Calculated properties

At the PBEsol level, PbLaFeSnO6 in No. 7 (remark: not the ground state; doubtful) shows a mh* (harmonic average over directions) of 2.053 m_0.
At the PET-MAD-S 1.6 (machine-learned potential) level, Ga6N2P2SbAs in P1 (remark: without LO-TO splitting) shows a maximum zone-center phonon frequency (no LO-TO splitting) of 582 cm⁻¹.